DFT results

With r2SCAN+rVV10, we obtain for Na6MoAs4 (space group P63mc) an electron effective mass in the ab plane of 3.2 m₀ and a conduction-band effective mass along c of 1.2 m₀. Calculations on MgTaMoO6 (space group P42nm) with r2SCAN+U yield an electron effective mass in the ab plane of 3.0 m₀ and a conduction-band effective mass along c of 1.6 m₀. With r2SCAN+rVV10, we obtain for GaAlS3 (space group P21/m) an electron mass in a direction 17° away from the perpendicular to the b–c plane of 0.39 m₀, an electron mass parallel to the b-axis of 0.51 m₀ and an electron effective mass along a direction 17° from [001] of 0.78 m₀. With r2SCAN+U+rVV10, we obtain for MnAl2I2Br6 (space group C2/m) an electron mass parallel to the b-axis of 21 m₀ and a m_e* at 19° from [101] of 24 m₀. With r²SCAN, we obtain for ScPaVO6 (space group C2) an electron effective mass along a direction 2° from [001] of 11 m₀, an electron mass in a direction 2° away from the perpendicular to the b–c plane of 24 m₀ and an electron mass parallel to the b-axis of 24 m₀. Calculations on C16H14F2O3S (space group P1) with r2SCAN+rVV10 yield a m_e* at 21° from [1−1−1] of 1.3 m₀, a m_e* at 13° from [111] of 2.9 m₀ and a m_e* at 18° from [01−1] of 32 m₀. With r2SCAN+U+rVV10, we obtain for Cu2FeI4 (space group I-42m) an electron effective mass in the ab plane of 20 m₀ and a conduction-band effective mass along c of 6.7 m₀. Calculations on Na2RuH6 (space group Cmcm) with r²SCAN yield a conduction-band effective mass along c of 0.32 m₀, an electron effective mass along the a axis of 0.81 m₀ and an electron mass parallel to the b-axis of 10 m₀. With r2SCAN+rVV10, we obtain for Ba4Te3F2 (space group C2/m) an electron mass parallel to the b-axis of 0.28 m₀, an effective mass m_n* for electrons 13° away from the a axis of 0.53 m₀ and a m_e* at 13° from the ab-plane normal of 1.5 m₀. Calculations on AgAlGeTe4 (space group I-4) with r2SCAN+rVV10 yield an electron effective mass in the ab plane of 0.48 m₀ and a conduction-band effective mass along c of 0.32 m₀. Calculations on C14H16N2O2S4 (space group P21/c) with r2SCAN+rVV10 yield an electron effective mass along the a axis of 2.4 m₀ and an electron mass parallel to the b-axis of 16 m₀. With r2SCAN+U, we obtain for ZnNiPt2O6 (space group Cmmm) a conduction-band effective mass along c of 2.1 m₀, an electron mass parallel to the b-axis of 2.1 m₀ and an electron effective mass along the a axis of 7.0 m₀. With r2SCAN+rVV10, we obtain for LaCuSnSe3 (space group Cmcm) an electron effective mass along the a axis of 0.42 m₀, a conduction-band effective mass along c of 1.9 m₀ and an electron mass parallel to the b-axis of 2.0 m₀. Calculations on AgMgCrF6 (space group P-31c) with r2SCAN+U yield an electron effective mass in the ab plane of 10 m₀ and a conduction-band effective mass along c of 5.4 m₀. With r²SCAN, we obtain for calcium carbonate (CaCO3) (space group Pnma) an electron mass parallel to the b-axis of 1.2 m₀, an electron effective mass along the a axis of 1.3 m₀ and a conduction-band effective mass along c of 1.9 m₀. Calculations on ditellurium bromide (Te2Br) (space group Cm) with r2SCAN+rVV10 yield an electron mass parallel to the b-axis of 0.44 m₀, a m_e* at 14° from the ab-plane normal of 0.93 m₀ and an effective mass m_n* for electrons 14° away from the a axis of 8.7 m₀.